Computed values

DFT-r2SCAN gives AuLa$_{2}$Sr (No. 99) an ε″ (interband, 3 eV) of 6.0 and an ε″ (interband, 5 eV) of 4.2.